Calculated properties

LiVP2O7 (space group P21) by r2SCAN+U => vib. free energy (50 K) 96 meV/atom, vib. free energy (100 K) 95 meV/atom, vib. free energy (200 K) 89 meV/atom, vib. free energy (298 K) 77 meV/atom, vib. free energy (600 K) 10 meV/atom, vib. free energy (1000 K) -129 meV/atom
Hf$_{2}$IrPdSi$_{2}$ (space group P2$_{1}$/c), 2 + 2 superlattice by DFT (r2SCAN) => D$_{calc}$ 12.44 g/cm³, mean nearest-neighbor separation 2.544 angstrom, unit cell dimension a 7.750 angstrom, b 7.510 angstrom, lattice parameter c 6.529 angstrom, β angle of the conventional unit cell 90.04 deg
C$_{18}$H$_{12}$AuS$_{12}$ (space group P-1) by r2SCAN+rVV10 => second-order elastic constant C$_{24}$ -1.0 GPa, second-order elastic constant C$_{25}$ -1.2 GPa, second-order elastic constant C$_{26}$ -0.1 GPa, second-order elastic constant C$_{34}$ 16.6 GPa, second-order elastic constant C$_{35}$ -8.2 GPa, second-order elastic constant C$_{36}$ -3.7 GPa
La$_{4}$Al$_{3}$Si (space group Pmm2) by DFT (r2SCAN) => plasma frequency 2.01 eV, rms band velocity at the Fermi level 2.56 ×10⁵ m/s, figure of merit ρ$_{0λ}$ 34.3 ×10⁻¹⁶ Ω m², ω$_{p}$,min 0.77 eV, largest principal plasma frequency 3.05 eV, ρλ product along the best axis 15.7 ×10⁻¹⁶ Ω m²
C$_{12}$H$_{8}$CuN$_{4}$O$_{2}$ (space group P-1) by r2SCAN+rVV10 => principal EFG component V$_{zz}$ at the Cu site -7.31 ×10²¹ V/m², Cu quadrupolar asymmetry parameter η$_{Q}$ 0.12, Cu quadrupolar coupling magnitude 38.9 MHz, highest Cu NQR frequency 19.5 MHz
aluminum orthoniobate (space group Pnc2) by DFT (r2SCAN) => ε(0) 22.7 [expt.: AlNbO4 (C2/m): static permittivity 12 (ceramic, microwave frequency)]
Co$_{3}$InGe$_{2}$ (space group P6/mmm) by DFT (r2SCAN) => plasma frequency 2.98 eV, rms band velocity at the Fermi level 4.00 ×10⁵ m/s, figure of merit ρ$_{0λ}$ 23.6 ×10⁻¹⁶ Ω m², ω$_{p}$,min 2.49 eV, largest principal plasma frequency 3.79 eV, ρλ product along the best axis 15.7 ×10⁻¹⁶ Ω m²
BiAl2SbO8 (space group Cmmm) by DFT (r2SCAN) => principal EFG component V$_{zz}$ at the Bi site -28.9 ×10²¹ V/m², Bi quadrupolar asymmetry parameter η$_{Q}$ 0.91, Bi quadrupolar coupling magnitude 295 MHz, highest Bi NQR frequency 45.7 MHz, principal EFG component V$_{zz}$ at the Al site 1.15 ×10²¹ V/m², Al quadrupolar asymmetry parameter η$_{Q}$ 0.64
V$_{2}$MoFe (space group P4/mmm) by DFT (r2SCAN) => real relative permittivity (n² − k²) at 633 nm 4.6, Im(ε) at 633 nm 31
BaZrN$_{2}$, (100)-oriented film, about 10 Å thick, with Ca for the outermost Ba by hybrid DFT (HSE06) => E$_{vac}$ − E$_{VBM}$ 3.65 eV
ordered Zr$_{0.5}$Ti$_{0.5}$GeSb (space group P4mm) by DFT (r2SCAN) => intensity reflection coefficient at 450 nm 53 %, intensity reflection coefficient at 550 nm 53 %, intensity reflection coefficient at 633 nm 51 %, intensity reflection coefficient at 650 nm 49 %
epsilon-indium(II) selenide by r2SCAN + SOC (remark: The undoped crystal's own electrons and holes change the coefficient by 10 μV/K or more up to 10¹⁸ per cm³ at 900 K, and the second set's often at heavier doping and lower temperature too. Those values hang on the gap, and on giving electrons and holes the same relaxation time. r2SCAN usually makes a gap too narrow. HSE06 gives these bands a gap of 1.13 eV) => undoped electrical conductivity over relaxation time at 600 K 0.0012 ×10¹⁸ per Ω m s, undoped electrical conductivity over relaxation time at 900 K 0.029 ×10¹⁸ per Ω m s
La$_{2}$SnS$_{5}$ (space group Pbam), mobile holes (h⁺) by r2SCAN + SOC (remark: The undoped crystal's own electrons and holes change the coefficient by 10 μV/K or more up to 10¹⁸ per cm³ at 300 K, up to 10¹⁹ at 600 K and up to 10²⁰ at 900 K, and the second set's often at heavier doping and lower temperature too. Those values, of which some even have their sign reversed, hang on the gap, and on giving electrons and holes the same relaxation time. r2SCAN usually makes a gap too narrow. HSE06 gives these bands a gap of 0.60 eV) => S (900 K, doping 1e+18 cm⁻³) -69 μV K⁻¹, S (900 K, doping 1e+19 cm⁻³) -12 μV K⁻¹, S (900 K, doping 1e+20 cm⁻³) 233 μV K⁻¹, S (900 K, doping 1e+21 cm⁻³) 118 μV K⁻¹
MgYAu2Cd2 (space group P-3m1), +1.5% biaxial strain in the (0001) plane by HSE12 => DOS within ~0.2 eV of E$_{F}$ 0.371 states/eV per atom, E$_{strained}$ − E$_{unstrained}$ 5.901 meV/atom, average of the two in-plane principal stresses (tension taken as positive) 2.881 GPa
CuAuSi$_{2}$ (space group P2/m) by DFT (r2SCAN) => intensity reflection coefficient at 450 nm 49 %, intensity reflection coefficient at 550 nm 44 %, intensity reflection coefficient at 633 nm 44 %, intensity reflection coefficient at 650 nm 44 %
RaEuZr2O6 (space group P4/mmm) by DFT (r2SCAN) => net magnetic moment μ 0.70 μB/atom